DFT results

Bi6Cr2O15 in Ccc2, orthorhombic
functional: HSE06
calculated minimum vertical gap between the valence and conduction bands: 3.38 eV

BeGeAsP in Cc, monoclinic
functional: HSE06+SOC
number density of carriers of each sign without doping at 900 K: 1.3e+16 cm⁻³

C2H7Cl2MnNO2 in C2/c, monoclinic
functional: r²SCAN+U+rVV10
bulk modulus K: 25 GPa

V6CrRh in Cmmm, orthorhombic
functional: r²SCAN+SOC
chromium orbital moment m_orb for S ∥ c: -0.003 μ_B

amorphous Hf84Al8La8 oxide
functional: r²SCAN
remark: a learned potential made the glass
static dielectric constant: 18.568

C12H12Cl12 in P-1
functional: r²SCAN+rVV10
E_form: -0.24 eV/atom

Sc3Ag3VS8 in R-3m, rhombohedral
functional: HSE06
remark: doubtful
volume: 20.1 Å3/atom

Cu3B2P2O9(HPO4)(OH)2 in Cc, monoclinic
functional: r²SCAN
second-order elastic constant C44: 39.6 GPa
second-order elastic constant C55: 40.5 GPa
second-order elastic constant C66: 69.3 GPa
second-order elastic constant C15: 1.9 GPa
second-order elastic constant C25: -3.9 GPa
second-order elastic constant C35: 23.5 GPa

RbTlS3 in P21, monoclinic
functional: r²SCAN+rVV10
energy above the ground-state hull: 63 meV atom⁻¹
cohesive energy: 3.07 eV/atom
volumetric mass density: 4.28 g/cm³
E_form (SOC): -0.579 eV/atom

CrV2S4 in P-1, triclinic, P_S (5-fold site), site fraction 1/16
functional: r²SCAN
remark: doubtful
spin polarisation near the Fermi level: -1.72 %
largest on-site spin moment: 2.751 μ_B

SrPdPtSn2 in P4/nmm, tetragonal
functional: r²SCAN
N(E_F) including spin-orbit coupling: 0.44 per eV per atom

Mn2WAl in P4/mmm, tetragonal
functional: r²SCAN
volume: 13.6 Å3/atom

ordered PbGe0.5Si0.5 in R3m, rhombohedral
functional: BEEF-vdW
remark: doubtful: it includes the strain energy of another functional's geometry
E_form: 0.40 eV/atom

PbMn2OsO8 in Cmmm
functional: r²SCAN+U
d_NN(Os–O): 1.87 Å
d_NN(Mn–O): 1.90 Å
d_NN(Pb–O): 2.09 Å

Ga3O3(BO3) in P63/m, hexagonal
functional: r²SCAN
volume: 10.1 Å3/atom

Co2B in I4/mcm, Be substituting for Co, 1 in 16
functional: HSE06
remark: doubtful: the cell isn't fully relaxed
N(E) within ~0.4 eV of E_F: 0.199 states/eV per atom
spin polarisation near the Fermi level: 20.60 %
total spin magnetic moment of the cell: 22.91 μ_B
largest on-site spin moment: 2.009 μ_B

Bi3B5O12 in Pnma, O vacancy, site 4c at 0.34 0.25 0.15, in the growth that favours it most
functional: r²SCAN+rVV10 with HSE06 band edges
formation energy at the VBM for charge state +2: -3.47 eV
formation energy at the VBM for charge state +1: -0.66 eV
formation energy at the VBM for charge state 0: 1.46 eV
formation energy at the VBM for charge state -1: 5.31 eV
formation energy at the VBM for charge state -2: 9.25 eV

Ca3IrCu in Pmmn, orthorhombic
functional: r²SCAN
N(E_F) including spin-orbit coupling: 0.31 per eV per atom
cohesive energy per atom with spin-orbit coupling (SOC): 3.53 eV/atom

Cs2Ca3(SO4)4 in P21/c, monoclinic
functional: r²SCAN shifted to the HSE06 gap
optical absorption edge at 1 μm⁻¹ (direct transitions only): 8.22 eV
calculated absorption onset relative to the band gap: 1.01 eV
optical absorption edge at 10 μm⁻¹ (direct transitions only): 8.73 eV
direct absorption coefficient at 589 nm: 0.00 per μm
ideal PCE at 0.5 μm absorber thickness (direct transitions only): 0.0 %

ordered Ta0.125Nb0.875 in P4/mmm, tetragonal
functional: HSE06
bulk modulus K: 183 GPa

YIrGe2 in Immm
functional: r²SCAN
volume: 18.9 Å3/atom

LiHgPu2O8 in Cmmm, orthorhombic
functional: r²SCAN+U
calculated minimum vertical gap between the valence and conduction bands: 0.33 eV
calculated E_gap with SO coupling: 0.30 eV

amorphous ZrO2/CuMo interface
functional: r²SCAN with HSE06 band edges
remark: a learned potential made the glass; doubtful
E_F − E_v at the interface: 3.91 eV

BaSrCrRuO6 in P63mc, hexagonal
functional: r²SCAN
volumetric mass density: 6.13 g/cm³
energy relative to the most stable decomposition products: 15 meV atom⁻¹
cohesive energy: 5.46 eV/atom